Simulation summary

Q: What does SevenNet-0 (machine-learned potential) give for ZrNb6C2N5 (space group Imm2)?
A: The unit cell volume (Z = 2) is 319.8 Å³.

Task: estimate the DFT-PBE result for NiCoIrAl3 (space group P4mm, tetragonal).
Answer: unit cell volume 75.51 Å³ and number of atoms in the cell 6

Q: What does PET-OMAD-S (machine-learned potential) give for ZrTaSi2 (space group P2_1/m, monoclinic)?
A: The unit cell volume is 128.3 Å³ and the number of formula units Z is 2.

Q: What does DFT (r2SCAN) give for NiPtF6 (space group Fm-3m, cubic)?
A: The unit cell volume is 478.1 Å³ and the number of formula units Z is 4.